Calculated properties

* LiMgVO4 (Cmcm), holes in the valence band: HSE06+SOC highest power factor over relaxation time (with a coefficient of at least 100 microvolt per K, 300 K) 12 ×10¹⁰ W/(m K² s)
* anduoite (RuAs2), negative charge carriers (e⁻): r2SCAN+SOC (remark: The undoped crystal's own electrons and holes change the coefficient by 10 μV/K or more up to 10¹⁸ per cm³ at 600 K and up to 10¹⁹ at 900 K, and the second set's often at heavier doping and lower temperature too. Those values hang on the gap, and on giving electrons and holes the same relaxation time. r2SCAN usually makes a gap too narrow. HSE06 gives these bands a gap of 0.97 eV) highest power factor over relaxation time (300 K) 9.5 ×10¹⁰ W/(m K² s), highest power factor over relaxation time (600 K) 33 ×10¹⁰ W/(m K² s), highest power factor over relaxation time (900 K) 70 ×10¹⁰ W/(m K² s)
* NaCdAs (Pnma), holes in the valence band: HSE06+SOC highest power factor over relaxation time (with a coefficient of at least 100 microvolt per K, 600 K) 18 ×10¹⁰ W/(m K² s)
* Ba2CaGa2As4 (C2/m), holes in the valence band: r2SCAN+SOC (remark: The undoped crystal's own electrons and holes change the coefficient by 10 μV/K or more up to 10¹⁸ per cm³ at 300 K, up to 10²⁰ at 600 K and up to 10²⁰ at 900 K, and the second set's often at heavier doping and lower temperature too. Those values, of which some even have their sign reversed, hang on the gap, and on giving electrons and holes the same relaxation time. r2SCAN usually makes a gap too narrow. HSE06 gives these bands a gap of 0.52 eV) highest power factor over relaxation time (300 K) 18 ×10¹⁰ W/(m K² s), highest power factor over relaxation time (600 K) 36 ×10¹⁰ W/(m K² s), highest power factor over relaxation time (900 K) 45 ×10¹⁰ W/(m K² s)
* Ba2ZrTiN4 (P4mm), electrons: r2SCAN+SOC (remark: The undoped crystal's own electrons and holes change the coefficient by 10 μV/K or more up to 10¹⁸ per cm³ at 900 K, and the second set's often at heavier doping and lower temperature too. Those values hang on the gap, and on giving electrons and holes the same relaxation time. r2SCAN usually makes a gap too narrow. HSE06 gives these bands a gap of 1.86 eV) highest power factor over relaxation time (300 K) 6.8 ×10¹⁰ W/(m K² s), highest power factor over relaxation time (600 K) 13 ×10¹⁰ W/(m K² s), highest power factor over relaxation time (900 K) 18 ×10¹⁰ W/(m K² s)
* CdZnSi2As4 (I-4), holes in the valence band: r2SCAN+SOC highest power factor over relaxation time (with a coefficient of at least 100 microvolt per K, 300 K) 9.5 ×10¹⁰ W/(m K² s), highest power factor over relaxation time (with a coefficient of at least 100 microvolt per K, 600 K) 38 ×10¹⁰ W/(m K² s)
* CdZnTeSe (I2_12_12_1), holes in the valence band: r2SCAN+SOC (remark: The undoped crystal's own electrons and holes change the coefficient by 10 μV/K or more up to 10¹⁸ per cm³ at 900 K, and the second set's often at heavier doping and lower temperature too. Those values hang on the gap, and on giving electrons and holes the same relaxation time. r2SCAN usually makes a gap too narrow. HSE06 gives these bands a gap of 1.41 eV) highest power factor over relaxation time (with a coefficient of at least 100 microvolt per K, 600 K) 18 ×10¹⁰ W/(m K² s)
* MgSnP2 (I-42d), electrons: r2SCAN+SOC highest power factor over relaxation time (with a coefficient of at least 100 microvolt per K, 300 K) 20 ×10¹⁰ W/(m K² s)
* Mg2NiH4 (C2/c), electrons: HSE06+SOC highest power factor over relaxation time (with a coefficient of at least 100 microvolt per K, 600 K) 31 ×10¹⁰ W/(m K² s)
* WMoSe4 (Cmm2), holes in the valence band: r2SCAN+SOC (remark: The undoped crystal's own electrons and holes change the coefficient by 10 μV/K or more up to 10¹⁸ per cm³ at 900 K, and the second set's often at heavier doping and lower temperature too. Those values hang on the gap, and on giving electrons and holes the same relaxation time. r2SCAN usually makes a gap too narrow. HSE06 gives these bands a gap of 1.43 eV) highest power factor over relaxation time (with a coefficient of at least 100 microvolt per K, 300 K) 5.0 ×10¹⁰ W/(m K² s)
* Ca2Ge (Pnma), negative charge carriers (e⁻): r2SCAN+SOC (remark: The undoped crystal's own electrons and holes change the coefficient by 10 μV/K or more up to 10¹⁸ per cm³ at 600 K and up to 10¹⁹ at 900 K, and the second set's often at heavier doping and lower temperature too. Those values hang on the gap, and on giving electrons and holes the same relaxation time. r2SCAN usually makes a gap too narrow. HSE06 gives these bands a gap of 0.74 eV) highest power factor over relaxation time (300 K) 8.3 ×10¹⁰ W/(m K² s), highest power factor over relaxation time (600 K) 26 ×10¹⁰ W/(m K² s), highest power factor over relaxation time (900 K) 46 ×10¹⁰ W/(m K² s)
* Hg3CdSe4 (Pmn2_1), negative charge carriers (e⁻): HSE06+SOC highest power factor over relaxation time (with a coefficient of at least 100 microvolt per K, 900 K) 3.6 ×10¹⁰ W/(m K² s)